Simulation summary

Formula & Symmetry & Functional & B0 [GPa] \\
\hline
trigonal ZrTiY & P3m1, no. 156 & SevenNet-l3i5 (machine-learned potential) & 71 \\
cubic Sn3SrBa4O12 & Im-3m, no. 229 & r²SCAN & 116 \\
monoclinic Au5Pd7 & C2/m, no. 12 & r²SCAN & 170 \\
CsLiSO3·2H2O & Cm & r²SCAN & 27 \\
rhombohedral Al8PAs5Sb2 & R3m, no. 160 & PET-OMAD-S+D3(BJ) (machine-learned potential) & 68 \\
Sc4NiPd2Zn & R-3m & r²SCAN & 109 \\
tetragonal lithium calcium germanate (Li2CaGeO4) & I-42m, no. 121 & r²SCAN & 93 \\
monoclinic Zn2Ca3As4 & C2/m, no. 12 & r²SCAN & 57 \\
rhombohedral ZrAl2GaMgN5 & R3m, no. 160 & r²SCAN & 191 \\
Sr3Ag2Ga9 & Immm & r²SCAN & 57 \\
tetragonal CrRh2Si & I4/mmm, no. 139 & r²SCAN & 232 \\
rhombohedral Zr3HfY4O14 & R-3m, no. 166 & SevenNet-0+D3(BJ) (machine-learned potential) & 171 \\